According to r2SCAN, Y2Ta2GeSi (P4mm) has a site moments (Ta) of 0.04 μB.
According to r2SCAN, Ca4Pt7Ge6 (Im-3m) has a calculated band gap of 0.00 eV.
At the r2SCAN+U level, Sr2La6Cu7FeO20 (Pm) shows a bulk modulus of 148 GPa.
At the HSE06 level, Ca3AsP2 (P-62m) shows a calculated least direct gap of 1.74 eV.
According to r2SCAN with HSE06 band edges, Al vacancy in Al2Ge2O7 (C2/c) (in the growth that favours it most) (remark: further charges may be stable) has a formation energy with Fermi level at valence band top (charge -3) of 14.48 eV.
According to r2SCAN, BaLa2Rh9 (R-3m) has a unscreened plasma energy of free electrons of 3.45 eV, a least unscreened plasma energy over polarisations of 2.90 eV, a lowest plasmon of 10.42 eV, a plasmonic quality −ε1/ε2 at 633 nm of 0.36, a sunlight absorbed by an opaque piece of 35 % and a daylight through a 10 nm film of 19 %.
According to r2SCAN, La3ZrIn12 (P4/mmm) has a bulk modulus of 59 GPa.
According to r2SCAN, TiW (Cmmm) has a nearest neighbours (W–W) of 2.69 Å, a nearest neighbours (Ti–W) of 2.77 Å and a nearest neighbours (Ti–Ti) of 2.78 Å.
According to r2SCAN, LaLuO3 (Pnma) has a mean Bader basin volume (La) of 18.7 Å³, a mean Bader basin volume (Lu) of 11.5 Å³ and a mean Bader basin volume (O) of 14.3 Å³.
According to r2SCAN, CoRh2Pt5 (Fmmm) has a magnetic moment of 0.78 μB per atom.
According to PBE0, zirconium on the aluminum site paired with carbon on the aluminum site (Zr_Al–C_Al) in corundum (alumina) (remark: C_Al–Zr_Al(-3) has rearranged away from the named sites; the host may rearrange around C_Al–Zr_Al(-3); the host may rearrange around C_Al(-3)) has a binding energy (positive if they attract) (C_Al(-3) + Zr_Al(0) → C_Al–Zr_Al(-3)) of 2.90 eV.
At the r2SCAN level, Ca3RuN3 (P63/m) shows a density of 3.80 g/cm³.
According to PBEsol + SOC, Hf6NiSb2 (P-62m) has a plasma energy of 3.2 eV, a root mean square Fermi speed of 0.36 ×10⁶ m/s, a states of both spins at Fermi level of 0.60 per eV per atom, an electron phonon coupling lambda of 0.33, a transport electron phonon coupling of 0.41 and a phonon energy below which half of the transport coupling lies of 12 meV.
According to HSE06, La5W2O12 (C2/m) has an electronic permittivity of 4.57, a refractive index of 2.14, a birefringence of 0.328, a reflectance below the gap of 0.131 and an electronic polarisability of 37.9 Å³ per formula unit.
According to r2SCAN, Ti4Ru5Sn (P4/mmm) has an interband ε2 (0.5 eV) of 19, an interband ε2 (0.75 eV) of 21, an interband ε2 (1 eV) of 17, an interband ε2 (1.25 eV) of 19, an interband ε2 (1.5 eV) of 26 and an interband ε2 (2 eV) of 35.
According to r2SCAN shifted to the HSE06 gap, hilgardite-type Ba2B5O9Cl has a refractive index at long wavelengths of 1.64, an electronic permittivity of 2.70, a refractive index at 589 nm of 1.66, a birefringence at long wavelengths of 0.007, a birefringence at 589 nm of 0.007 and a Abbe number of 72.
According to r2SCAN+rVV10, FrLiZnSe2 (I-4m2) has an electron effective mass of 0.20 electron masses.
According to r2SCAN, SrYPt10 (Pmmm) has an interband ε2 (3 eV) of 12 and an interband ε2 (5 eV) of 6.2.
At the r2SCAN level, Sc4C2TeSe (P-6m2) shows a mean interband ε2 from 800 to 2500 nm of 7.2.
According to r2SCAN, ScCu12 (I4/mmm) has an electrons per atom (filled shells, Sc 3d) of 1.8, a band centre from the Fermi level (filled shells, Sc 3d) of -2.44 eV, an electrons per atom (filled shells, Cu 3d) of 9.8 and a band centre from the Fermi level (filled shells, Cu 3d) of -3.11 eV.
According to r2SCAN, Sc6Mg2CS (Fm-3m) has a nearest neighbours (Sc–C) of 2.24 Å, a nearest neighbours (Sc–S) of 2.51 Å and a nearest neighbours (Sc–Mg) of 3.36 Å.
At the r2SCAN level, Ba3In2O5Cl2 (I4/mmm) shows a work of adhesion to Ag(111) by r2SCAN of 0.14 J/m², an energy of the interface with Ag(111) by r2SCAN of 0.91 J/m² and a wetting ratio with Ag(111) by r2SCAN of 0.08.
According to SevenNet-l3i5 (machine-learned potential), GaIn5As3Sb3 (Pmm2) (remark: without LO-TO splitting) has a highest zone-center phonon of 201 cm⁻¹.
According to r2SCAN, cadmium on the calcium site (Cd_Ca) in CaPtPdIn (F-43m) (site fraction 1/8) has a density of states within about 0.4 eV of the Fermi level of 0.418 states/eV per atom.
According to r2SCAN, C49 hafnium disilicide has a compliances at 0 K (S11) of 4.89 1/TPa, a compliances at 0 K (S22) of 6.53 1/TPa, a compliances at 0 K (S33) of 4.05 1/TPa, a compliances at 0 K (S12) of -1.60 1/TPa, a compliances at 0 K (S13) of -1.16 1/TPa and a compliances at 0 K (S23) of -1.13 1/TPa.
At the r2SCAN level, Pb2ZnS3 (I4/mmm) shows an electron effective mass of 0.23 electron masses.
According to HSE06, C18H24N2O4 (P-1) has a calculated least direct gap of 5.39 eV and a calculated band gap with spin-orbit coupling of 5.37 eV.
According to r2SCAN, Hf4MnBi2 (I4/mcm) has a states at the Fermi level of 0.48 per eV per atom.
At the PBEsol level, ZnTi3N2 (P63/mmc) shows a phonon-limited resistivity at 300 K along the best direction of 39.83 μΩ cm, a ratio of the highest to the lowest resistivity by direction of 1.11, a phonon-limited resistivity at 77 K by Ziman's formula of 4.35 μΩ cm, a rise of the phonon-limited resistivity with temperature at 300 K of 0.425 % per K, a Drude lifetime of the electrons at 300 K of 18.0 fs and a plasma energy in PBEsol of 2.57 eV.
According to PBEsol+DMFT at 600 K with a fixed double counting, paramagnetic, TiCr2Ga (Fm-3m) (double counting: fixed, bands: pbesol, kelvin: 600) has a paramagnet's gap by DMFT of 0.0 eV, a paramagnet's largest lasting local moment along one axis by DMFT of 1.99 μB and a largest instantaneous local moment along one axis by DMFT of 2.75 μB.
According to r2SCAN, Sc4S (R-3m) has a bulk modulus of 65 GPa.
According to r2SCAN+rVV10, C9H23N3Si (P-1) has a volume of 8.2 Å³ per atom.